Calculated properties

compound & space group & method & r2SCAN Ziman electron-phonon resistivity at 77 K, SOC-corrected where applicable [μΩ·cm] \\
\hline
Th2 Tl1 & I4/mcm & the Boltzmann equation for a metal (r2SCAN, scaled by Ziman's formula, with PBEsol's spin-orbit correction) & 13.68 \\
Ag2 Au3 & P4/m & the Boltzmann equation for a metal (r2SCAN, scaled by Ziman's formula, with PBEsol's spin-orbit correction) & 0.87 \\